1. ScNb₂Mn₃ (space group #123): r²SCAN plasma frequency 3.79 eV, rms Fermi velocity 3.64 ×10⁵ m/s, resistivity times mean free path 14.1 ×10⁻¹⁶ Ω m², lowest plasma frequency 2.35 eV, highest plasma frequency 4.33 eV, resistivity times mean free path along best axis 11.1 ×10⁻¹⁶ Ω m²
2. Ta₆CN₅ (space group #187): r²SCAN formation energy -1.2 eV/atom
3. Nb₃V₂Ge (space group #1): r²SCAN formation energy -0.2 eV/atom
4. LaDy₃S₆ (space group #11), at 600 K: r²SCAN lattice thermal conductivity 1.7 W/(m K), isotopically pure lattice thermal conductivity 1.7 W/(m K), lattice thermal conductivity in 100 nm grains 1.4 W/(m K), lattice thermal diffusivity 1.0 mm²/s, isochoric heat capacity 1.69 MJ/(m³ K), heat capacity weighted anharmonic linewidth percent of frequency 3.9